DFT results

We ran r2SCAN+rVV10 on RbLiLa2Se4 (space group Cmcm) (at 300 K) and found that its lattice thermal conductivity within one 100 nm grain (a) is 1.9 W/(m K), its lattice thermal conductivity within one 100 nm grain (b) is 1.0 W/(m K) and its lattice thermal conductivity within one 100 nm grain (c) is 1.1 W/(m K).
When SnInAgSe4 (space group Imma, orthorhombic) (T = 300 K) is calculated with r2SCAN+rVV10, the lattice thermal conductivity within one 100 nm grain (a) is 1.0 W/(m K), the lattice thermal conductivity within one 100 nm grain (b) is 1.2 W/(m K) and the lattice thermal conductivity within one 100 nm grain (c) is 1.1 W/(m K).
We ran DFT (r2SCAN) on Zr2ZnSrN4 (space group Cmcm, orthorhombic) (T = 300 K) and found that its lattice thermal conductivity within one 100 nm grain (a) is 3.8 W/(m K), its lattice thermal conductivity within one 100 nm grain (b) is 2.1 W/(m K) and its lattice thermal conductivity within one 100 nm grain (c) is 2.1 W/(m K).
We ran DFT (r2SCAN) on ScLa3O6 (space group Cmc2_1, orthorhombic) (T = 600 K) and found that its lattice thermal conductivity within one 100 nm grain (a) is 1.4 W/(m K), its lattice thermal conductivity within one 100 nm grain (b) is 1.2 W/(m K) and its lattice thermal conductivity within one 100 nm grain (c) is 1.7 W/(m K).
When NaZnSiO3(OH) (space group P212121) (at 300 K) is calculated with DFT (r2SCAN), the lattice thermal conductivity within one 100 nm grain (a) is 1.9 W/(m K), the lattice thermal conductivity within one 100 nm grain (b) is 1.5 W/(m K) and the lattice thermal conductivity within one 100 nm grain (c) is 1.6 W/(m K).
When La4CaSi3O13 (space group P6_3, hexagonal) (T = 300 K) is calculated with DFT (r2SCAN), the lattice thermal conductivity within one 100 nm grain (a) is 1.5 W/(m K), the lattice thermal conductivity within one 100 nm grain (b) is 1.5 W/(m K) and the lattice thermal conductivity within one 100 nm grain (c) is 1.6 W/(m K).
When arsenopyrite FeAsS (T = 300 K) is calculated with DFT (r2SCAN), the lattice thermal conductivity within one 100 nm grain (a) is 15 W/(m K), the lattice thermal conductivity within one 100 nm grain (b) is 16 W/(m K) and the lattice thermal conductivity within one 100 nm grain (c) is 15 W/(m K).
When La2CoInO6 (space group P21/c) (at 600 K) is calculated with r2SCAN+U, the lattice thermal conductivity within one 100 nm grain (a) is 2.0 W/(m K), the lattice thermal conductivity within one 100 nm grain (b) is 1.8 W/(m K) and the lattice thermal conductivity within one 100 nm grain (c) is 2.0 W/(m K).